Simulation summary

Within hybrid DFT (HSE06), As4Ga7P2Sb [R3m] is found to have a unit cell volume (hexagonal axes) of 966.0 Å³ and a number of atoms in the cell of 42.

NbO6Rb2Ta [Imm2] was studied in MACE-MPA-0 (machine-learned potential), where its volume of the unit cell equals 282.6 Å³ and its number of formula units Z equals 2.

Within DFT (r2SCAN), LaNbO3 [P-3] is found to have a unit-cell volume (70 atoms) of 1035 Å³ and a volume per atom of 14.78 Å³.

CHf2Si [R-3m] was studied in PET-OMat-S (machine-learned potential), where its conventional cell volume (hexagonal axes, 12 atoms) equals 187.9 Å³.

AsAuBi [P3m1] was studied in SevenNet-l3i5 (machine-learned potential), where its volume of the unit cell equals 73.83 Å³ and its number of formula units Z equals 1.

IrO4Sr [P2/c] was studied in DFT (r2SCAN), where its unit-cell volume (12 atoms) equals 169.1 Å³ and its volume per atom equals 14.09 Å³.

Within DFT-LDA, BiIn2Sb [P4mm] is found to have a unit cell volume of 113.3 Å³ and a number of formula units Z of 1.

Within DFT (PBEsol), BiLiRuZr [F-43m] is found to have a volume of the conventional unit cell (Z = 4) of 274.3 Å³.

Within DFT (r2SCAN), AcPdSi3 [I4mm] is found to have a cell volume of 193.2 Å³, a number of atoms in the cell of 10 and a volume per atom of 19.32 Å³.

open-framework silicon (Si24) was studied in DFT (r2SCAN), where its cell volume equals 520.8 Å³ and its number of atoms in the cell equals 24.

Within r2SCAN+U, BiCaFeO6Ti [R3] is found to have a unit-cell volume (hexagonal axes, 30 atoms) of 357.3 Å³.

rock-salt tantalum carbide was studied in DFT (r2SCAN), where its conventional cell volume equals 89.03 Å³ and its number of formula units Z equals 4.